1. BaIrPtGe2 (I-4m2): DFT-r2SCAN unit-cell volume (Z = 2) 220.1 Å³, volume per atom 22.01 Å³
2. L12 Fe3Pt (Pm-3m): LAK unit cell volume 55.16 Å³, number of formula units Z 1
3. SOD-MgO: SevenNet-l3i5 (machine-learned potential) cell volume 179.6 Å³, number of atoms in the cell 12, volume per atom 14.96 Å³
4. W8Al3B (P422): DFT-HSE06 unit-cell volume 172.8 Å³, number of formula units Z 1, volume per atom 14.40 Å³
5. Na3Li2ReO6 (C2/m): DFT-r2SCAN unit cell volume 248.6 Å³, number of formula units Z 2, volume per atom 10.36 Å³
6. Ge2STe (R3m): MACE-MPA-0 (machine-learned potential) unit cell volume (hexagonal axes, 12 atoms) 296.4 Å³
7. BiTh2N2 (I4/mmm): r²SCAN+rVV10 volume of the unit cell 230.5 Å³, number of formula units Z 2
8. WRe2Ni2Os (P2_1/m): DFT-r2SCAN unit-cell volume 160.6 Å³, number of formula units Z 2
9. LaCoTeO6 (P6322): DFT-r2SCAN unit cell volume 232.2 Å³, number of atoms in the cell 18
10. BaPb3SbSe2Br (Immm): DFT-HSE06 volume of the unit cell 541.3 Å³, number of formula units Z 2
11. Zn4SO3 (P-43m): DFT-r2SCAN unit cell volume 107.6 Å³, number of formula units Z 1, volume per atom 13.45 Å³
12. CaLaPt2Ni6B2 (P6/mmm): DFT-r2SCAN unit-cell volume (12 atoms) 161.9 Å³
13. Ca2N (R-3m): PET-OMat-S (machine-learned potential) unit cell volume (hexagonal axes, Z = 3) 213.8 Å³
14. WSiC2 (P-4m2): DFT-PBE conventional cell volume 47.49 Å³, number of atoms in the cell 4, volume per atom 11.87 Å³
15. Ru2Ir (C2/m): PET-OMAD-S (machine-learned potential) unit cell volume (12 atoms) 162.4 Å³, volume per atom 13.54 Å³
16. Y3NiZn3Ge2 (P-62m): DFT-r2SCAN cell volume (9 atoms) 170.1 Å³
17. 1T-PdSe2: r²SCAN+rVV10 conventional cell volume (Z = 1) 59.78 Å³, volume per atom 19.93 Å³
18. In3SbPAs (P3m1): PET-OMAD-S (machine-learned potential) unit cell volume 175.5 Å³, number of formula units Z 1
19. Ti4Si2CN (P-3m1): DFT-r2SCAN volume of the conventional unit cell (Z = 1) 100.4 Å³, volume per atom 12.55 Å³
20. monoclinic CoGe: DFT (LDA) unit-cell volume 199.7 Å³, number of atoms in the cell 16, volume per atom 12.48 Å³
21. GeGaSbS4 (I-4m2): SevenNet-l3i5 (machine-learned potential) unit cell volume (Z = 2) 307.7 Å³
22. CO2 (Pa-3): DFT (LDA) conventional cell volume 145.0 Å³, number of atoms in the cell 12
23. double perovskite Gd2ZnTiO6: DFT-r2SCAN cell volume V (20 atoms) 232.8 Å³, volume per atom 11.64 Å³
24. MgNd2CoCd (P4/mmm): DFT-PBEsol unit cell volume (Z = 1) 123.7 Å³